Simulation summary

According to r²SCAN+rVV10, Pd4Te3Br4 (P-1) has an electron effective mass of 0.70 mₑ. At the DFT-HSE06 level, chalcopyrite ZnSiAs2 (I-42d) (+1.2% uniaxial strain along [001]) (remark: doubtful) shows an electron effective mass of 0.30 mₑ. At the DFT-PBEsol level, Y2VAsO8 (I-4m2) shows an electron effective mass of 2.13 mₑ. As measured, Ag2Te (β, Fm-3m) has an electron mass of 0.11 m_e. At the DFT-r2SCAN level, silver telluride (Cmcm) (remark: doubtful) shows an electron effective mass of 0.24 mₑ. According to EV93, YGaO3 (R3c) has an electron effective mass of 0.49 mₑ. At the DFT-r2SCAN level, In2HfO5 (Pnma) shows an electron effective mass of 0.28 mₑ. At the rev-vdW-DF2 level, HfZr2S3Se3 (R3) (-1% uniaxial strain along [11-20]) (remark: doubtful) shows an electron effective mass of 0.50 mₑ. At the DFT (LDA) level, GeSi11 (Pmm2) (remark: doubtful) shows an electron effective mass of 0.26 mₑ.